Computed values

When HgNb2Te4 (P3m1) is calculated with vdW-DF3-opt2, the cell volume V is 196.7 Å³ and the number of formula units Z is 1. When NiMo (P4/mmm) is calculated with DFT (PBE), the cell volume V (2 atoms) is 26.42 Å³ and the volume per atom is 13.21 Å³. When SiSn (P63mc) is calculated with MS2, the cell volume V is 108.2 Å³, the number of formula units Z is 2 and the volume per atom is 27.06 Å³. We ran MACE-MPA-0 (machine-learned potential) on Mo2AlSb3 (P-4m2) and found that its cell volume V (6 atoms) is 115.6 Å³. We ran DFT (PBEsol) on Hf2ZrN (Cmmm) and found that its cell volume V is 137.5 Å³, its number of formula units Z is 2 and its volume per atom is 17.19 Å³. When NiRhCo (P3m1) is calculated with SevenNet-0 (machine-learned potential), the cell volume V (3 atoms) is 36.79 Å³. We ran r2SCAN+U on sodium manganese trifluoride (NaMnF3) (R3c) and found that its cell volume V (hexagonal axes, 30 atoms) is 390.9 Å³ and its volume per atom is 13.03 Å³. We ran PET-OMat-S (machine-learned potential) on manganese gallium nitride (Mn3GaN) (Pm-3m) and found that its cell volume V (Z = 1) is 53.92 Å³ and its volume per atom is 10.78 Å³. When lead titanium oxide (PbTiO3) (R3m) is calculated with DFT (r2SCAN), the cell volume V (hexagonal axes) is 188.1 Å³ and the number of formula units Z is 3. When chalcopyrite zinc germanium arsenide is calculated with PET-OMat-S (machine-learned potential), the cell volume V (Z = 4) is 376.9 Å³ and the volume per atom is 23.55 Å³. When Li2In2SiS6 (Cc) is calculated with r2SCAN+D4, the cell volume V (Z = 4) is 963.2 Å³. When LuTa2Ge2 (I4/mmm) is calculated with DFT-LDA, the cell volume V (Z = 2) is 182.9 Å³ and the volume per atom is 18.29 Å³.